First-principles data

| formula | space group | case | functional | remark | result |
|---|---|---|---|---|---|
| AgCuF<sub>6</sub> | R-3 | - | DFT-r2SCAN | - | ab-plane hole mass 1.9 mₑ; m<sub>h</sub>* along c 2.9 mₑ |
| Sb<sub>2</sub>Si<sub>3</sub>S<sub>9</sub> | P6<sub>3</sub>/m | - | r²SCAN+D3(BJ) | - | calculated E<sub>g</sub> (direct) 2.320 eV |
| In<sub>3</sub>GaN<sub>4</sub> | Cm | - | AMSET without the carriers' screening of phonons (r²SCAN's bands fitted to HSE06's, with spin-orbit coupling) | - | p-type carrier mobility at 900 K computed with AMSET 6 cm²/Vs; peak thermoelectric power factor (PF) for holes calculated with AMSET at 900 K 23.2 μW/(cm K²); p-type Seebeck coefficient S (10¹⁹ cm⁻³, 900 K, AMSET) 542 μV/K; maximum p-type thermoelectric figure of merit at 900 K (assumed κ<sub>L</sub>) 1.05; AMSET hole mobility along the second-best axis at 900 K 6 cm²/Vs; hole POP scattering rate at 900 K (undoped crystal) 177.2 per ps |
| Mg14FeZn | P-6m2 | - | DFT-r2SCAN | - | ΔH<sub>f</sub> 0.07 eV per atom |
| InSiS3 | C2/m | - | r²SCAN+rVV10 | - | F<sub>vib</sub> including zero-point energy at 50 K 45 meV atom⁻¹; F<sub>vib</sub> including zero-point energy at 100 K 42 meV atom⁻¹; F<sub>vib</sub> including zero-point energy at 200 K 26 meV atom⁻¹; F<sub>vib</sub> including zero-point energy at 298 K 2 meV atom⁻¹; F<sub>vib</sub> including zero-point energy at 600 K -114 meV atom⁻¹; F<sub>vib</sub> including zero-point energy at 1000 K -325 meV atom⁻¹ |
| InGa<sub>7</sub>As<sub>8</sub> | F-43m | (110) surface plane, Ga<sub>4</sub>As<sub>4</sub> termination above InGa<sub>3</sub>As<sub>4</sub>, from the bulk band edges | DFT-HSE06 | - | surface electron affinity 4.24 eV |
| SiAlO<sub>x</sub>N<sub>y</sub> glass (Si:Al = 60:40, O:N = 95:5) | - | - | r²SCAN+rVV10 | a learned potential made the glass; this method failed its lab check; its conductivities tend to be low | thermal conductivity at 600 K from Allen-Feldman theory 1.21 W/(m K) |
| Ta<sub>6</sub>VW<sub>5</sub> | Immm | - | DFT-r2SCAN | - | Fermi-level DOS projected onto Ta 5d orbitals (per eV per Ta atom) 0.44; Fermi-level DOS projected onto V 3d orbitals (per eV per V atom) 0.79; Fermi-level DOS projected onto W 5d orbitals (per eV per W atom) 0.62 |
| RbLiDy2O4 | Cmcm | - | DFT-r2SCAN | - | m<sub>e</sub>* along a 0.42 mₑ; conduction-band effective mass along b 0.96 mₑ; electron effective mass along c 1.5 mₑ |
| GaAlGe<sub>2</sub>Si<sub>4</sub>Te<sub>2</sub> | R3m | - | r²SCANh | - | average volume per atom 25.0 Å³ per atom |
| Cs<sub>4</sub>(O<sub>2</sub>)F<sub>3</sub> | C2/c | - | r²SCAN+rVV10 | - | average volume per atom 24.8 Å³ per atom |
| Cu<sub>2</sub>HgGeSe<sub>2</sub>S<sub>2</sub> | Fmm2 | at 300 K | DFT-r2SCAN | - | median mean free path of heat carriers 34 nm; median speed of heat-carrying phonons 1.6 km s⁻¹; median τ of heat-carrying phonons 19 ps |